Q: What does r2SCAN give for the (10-10) surface of LiMg2RuH7 [P63/mmc] (ending in Mg2H3 over 4 H, from the bulk band edges)?
A: The surface ionization energy is 5.33 eV.